DFT results

r2SCAN+rVV10 gives In2Ag5Cl12 in C2/m, no. 12 a vibrational entropy (50 K) of 146 J/(mol K), a vibrational entropy (100 K) of 332 J/(mol K), a vibrational entropy (200 K) of 602 J/(mol K), a vibrational entropy (298 K) of 779 J/(mol K), a vibrational entropy (600 K) of 1102 J/(mol K) and a vibrational entropy (1000 K) of 1341 J/(mol K). r2SCAN+rVV10 predicts that KAlTe2 in I4/mcm has a vibrational entropy (50 K) of 27.6 J/(mol K), a vibrational entropy (100 K) of 68.0 J/(mol K), a vibrational entropy (200 K) of 124.4 J/(mol K), a vibrational entropy (298 K) of 161.2 J/(mol K), a vibrational entropy (600 K) of 228.8 J/(mol K) and a vibrational entropy (1000 K) of 279.6 J/(mol K). r²SCAN gives CsXeF7 in P2_13, no. 198 a vibrational entropy (50 K) of 57.6 J/(mol K), a vibrational entropy (100 K) of 120.6 J/(mol K), a vibrational entropy (200 K) of 217.8 J/(mol K), a vibrational entropy (298 K) of 290.7 J/(mol K), a vibrational entropy (600 K) of 434.7 J/(mol K) and a vibrational entropy (1000 K) of 547.2 J/(mol K). r2SCAN+rVV10 predicts that SrH4P2O6 in P-1, no. 2 has a vibrational entropy (50 K) of 18 J/(mol K), a vibrational entropy (100 K) of 60 J/(mol K), a vibrational entropy (200 K) of 138 J/(mol K), a vibrational entropy (298 K) of 199 J/(mol K), a vibrational entropy (600 K) of 344 J/(mol K) and a vibrational entropy (1000 K) of 477 J/(mol K). r²SCAN predicts that sodalite-type Al6Cd4O12Te has a vibrational entropy (50 K) of 48 J/(mol K), a vibrational entropy (100 K) of 143 J/(mol K), a vibrational entropy (200 K) of 320 J/(mol K), a vibrational entropy (298 K) of 467 J/(mol K), a vibrational entropy (600 K) of 796 J/(mol K) and a vibrational entropy (1000 K) of 1070 J/(mol K). r²SCAN gives SnEu in Cmcm, no. 63 a vibrational entropy (50 K) of 18.8 J/(mol K), a vibrational entropy (100 K) of 44.6 J/(mol K), a vibrational entropy (200 K) of 76.6 J/(mol K), a vibrational entropy (298 K) of 96.0 J/(mol K), a vibrational entropy (600 K) of 130.6 J/(mol K) and a vibrational entropy (1000 K) of 156.0 J/(mol K). r²SCAN gives BiGa2AlB4O12 in C2, no. 5 a vibrational entropy (50 K) of 14 J/(mol K), a vibrational entropy (100 K) of 60 J/(mol K), a vibrational entropy (200 K) of 174 J/(mol K), a vibrational entropy (298 K) of 282 J/(mol K), a vibrational entropy (600 K) of 538 J/(mol K) and a vibrational entropy (1000 K) of 766 J/(mol K). r2SCAN+rVV10 predicts that BeCdTe2 in Pna2_1, no. 33 has a vibrational entropy (50 K) of 25.6 J/(mol K), a vibrational entropy (100 K) of 61.2 J/(mol K), a vibrational entropy (200 K) of 112.0 J/(mol K), a vibrational entropy (298 K) of 146.8 J/(mol K), a vibrational entropy (600 K) of 212.8 J/(mol K) and a vibrational entropy (1000 K) of 263.2 J/(mol K). r²SCAN predicts that V3SiC in Cmcm, no. 63 has a vibrational entropy (50 K) of 2.0 J/(mol K), a vibrational entropy (100 K) of 15.5 J/(mol K), a vibrational entropy (200 K) of 54.0 J/(mol K), a vibrational entropy (298 K) of 88.5 J/(mol K), a vibrational entropy (600 K) of 164.0 J/(mol K) and a vibrational entropy (1000 K) of 225.0 J/(mol K). r2SCAN+U predicts that Fe2GdBaO5 in Pmma, no. 51 has a vibrational entropy (50 K) of 18.0 J/(mol K), a vibrational entropy (100 K) of 62.1 J/(mol K), a vibrational entropy (200 K) of 148.5 J/(mol K), a vibrational entropy (298 K) of 217.8 J/(mol K), a vibrational entropy (600 K) of 360.0 J/(mol K) and a vibrational entropy (1000 K) of 470.7 J/(mol K). r2SCAN+rVV10 predicts that RbNdSe2 in R-3m has a vibrational entropy (50 K) of 26.8 J/(mol K), a vibrational entropy (100 K) of 72.4 J/(mol K), a vibrational entropy (200 K) of 133.6 J/(mol K), a vibrational entropy (298 K) of 172.0 J/(mol K), a vibrational entropy (600 K) of 240.8 J/(mol K) and a vibrational entropy (1000 K) of 291.6 J/(mol K). r²SCAN predicts that TaMg2N3 in C2/c, no. 15 has a vibrational entropy (50 K) of 4.2 J/(mol K), a vibrational entropy (100 K) of 18.6 J/(mol K), a vibrational entropy (200 K) of 57.0 J/(mol K), a vibrational entropy (298 K) of 94.8 J/(mol K), a vibrational entropy (600 K) of 181.8 J/(mol K) and a vibrational entropy (1000 K) of 253.8 J/(mol K).